{"compound": "TaTiNb22", "space_group": "C2/m", "method": "DFT (PBEsol)", "unit cell volume [Å³]": 838.4, "number of formula units Z": 2}